Computed values

Formula & Symmetry & measured & Method & Vibrational entropy (50 K) [J/(mol K)] & Vibrational entropy (100 K) [J/(mol K)] & Vibrational entropy (200 K) [J/(mol K)] & Vibrational entropy (298 K) [J/(mol K)] & Vibrational entropy (600 K) [J/(mol K)] & Vibrational entropy (1000 K) [J/(mol K)] \\
\hline
rhombohedral VCr$_3$GaTe$_8$ & R3m & - & r²SCAN+rVV10 & 75 & 202 & 389 & 510 & 731 & 896 \\
orthorhombic SnZnAsP & I2$_1$2$_1$2$_1$ & - & DFT (r2SCAN) & 16.0 & 45.2 & 95.2 & 130.4 & 197.2 & 247.2 \\
Cr3B4 & Immm & standard entropy 91.8 J/(mol K) (orthorhombic, 298 K) & DFT (r2SCAN) & 1.4 & 12.6 & 50.4 & 89.6 & 184.8 & 267.4 \\
monoclinic Be$_2$MgTe$_3$ & Cc & - & r²SCAN+rVV10 & 25.2 & 66.6 & 132.6 & 181.8 & 279.0 & 354.0 \\
MnP4O11 & P21/c & - & r²SCAN+U & 24 & 75 & 176 & 266 & 470 & 653 \\
monoclinic calcium phosphide (Ca3P2) & C2/m & Ca3P2 (phase not stated): standard entropy 124 J/(mol K) (298 K) & r²SCAN+rVV10 & 11.5 & 44.5 & 106.0 & 150.5 & 234.0 & 297.0 \\
monoclinic Dy$_3$LaS$_6$ & P2$_1$/m & - & DFT (r2SCAN) & 35 & 108 & 235 & 324 & 492 & 618 \\
niobium tin carbide MAX phase (Nb2SnC) & - & - & DFT (r2SCAN) & 8.0 & 31.6 & 74.8 & 106.4 & 170.0 & 219.2 \\